First-principles data

* Na1 O12 P3 Ti2 [No. 167], negative charge carriers (e⁻): r²SCAN + SOC (remark: The electrons are so heavy that they may hop rather than move in bands, which the calculation assumes) maximum PF/τ at 300 K 3.8 ×10¹⁰ W/(m K² s), maximum PF/τ at 600 K 6.0 ×10¹⁰ W/(m K² s), maximum PF/τ at 900 K 6.7 ×10¹⁰ W/(m K² s)
* Al1 P1 Si1 [No. 156], negative charge carriers (e⁻): r²SCAN + SOC maximum PF/τ at 600 K with a Seebeck coefficient of at least 100 μV/K in magnitude 37 ×10¹⁰ W/(m K² s)
* Al4 La4 O15 Sr1 Ti1 [No. 65], hole carriers: HSE06 + SOC maximum PF/τ at 300 K 26 ×10¹⁰ W/(m K² s), maximum PF/τ at 600 K 47 ×10¹⁰ W/(m K² s), maximum PF/τ at 900 K 61 ×10¹⁰ W/(m K² s)
* ordered Hf₀.₇₅Zr₀.₂₅O₂ [No. 2], negative charge carriers (e⁻): HSE06 + SOC maximum PF/τ at 300 K 7.2 ×10¹⁰ W/(m K² s), maximum PF/τ at 600 K 17 ×10¹⁰ W/(m K² s), maximum PF/τ at 900 K 27 ×10¹⁰ W/(m K² s)
* Sb2 Sn2 Te5 [No. 164], hole carriers: r²SCAN + SOC (remark: The undoped crystal's own electrons and holes change the coefficient by 10 μV/K or more up to 10¹⁸ per cm³ at 300 K, up to 10¹⁹ at 600 K and up to 10²⁰ at 900 K, and the second set's often at heavier doping and lower temperature too. Those values hang on the gap, and on giving electrons and holes the same relaxation time. r2SCAN usually makes a gap too narrow. HSE06 gives these bands a gap of 0.15 eV) maximum PF/τ at 300 K 29 ×10¹⁰ W/(m K² s), maximum PF/τ at 600 K 54 ×10¹⁰ W/(m K² s)
* layered perovskite Ca₂Nb₂O₇ [No. 4], negative charge carriers (e⁻): HSE06 + SOC maximum PF/τ at 300 K with a Seebeck coefficient of at least 100 μV/K in magnitude 4.5 ×10¹⁰ W/(m K² s)
* PdP2O6 [Pmna], electrons: HSE06 + SOC (remark: The electrons are so heavy that they may hop rather than move in bands, which the calculation assumes) maximum PF/τ at 300 K 10 ×10¹⁰ W/(m K² s), maximum PF/τ at 600 K 13 ×10¹⁰ W/(m K² s), maximum PF/τ at 900 K 11 ×10¹⁰ W/(m K² s)
* Zn3Al2Se6 [R3], holes: r²SCAN + SOC maximum PF/τ at 300 K 7.9 ×10¹⁰ W/(m K² s), maximum PF/τ at 600 K 21 ×10¹⁰ W/(m K² s), maximum PF/τ at 900 K 33 ×10¹⁰ W/(m K² s)
* tetradymite-type Sb₂Te₂Se, negative charge carriers (e⁻): HSE06 + SOC maximum PF/τ at 300 K with a Seebeck coefficient of at least 100 μV/K in magnitude 1.2 ×10¹⁰ W/(m K² s)
* iridarsenite (IrAs₂), hole carriers: HSE06 + SOC maximum PF/τ at 300 K 26 ×10¹⁰ W/(m K² s), maximum PF/τ at 600 K 68 ×10¹⁰ W/(m K² s), maximum PF/τ at 900 K 99 ×10¹⁰ W/(m K² s)
* majindeite (Mg₂Mo₃O₈), negative charge carriers (e⁻): r²SCAN+U + SOC (remark: The electrons are so heavy that they may hop rather than move in bands, which the calculation assumes) maximum PF/τ at 300 K 13 ×10¹⁰ W/(m K² s), maximum PF/τ at 600 K 10 ×10¹⁰ W/(m K² s), maximum PF/τ at 900 K 8.8 ×10¹⁰ W/(m K² s)
* S4 Sn3 [No. 12], hole carriers: HSE06 + SOC maximum PF/τ at 300 K with a Seebeck coefficient of at least 100 μV/K in magnitude 4.1 ×10¹⁰ W/(m K² s)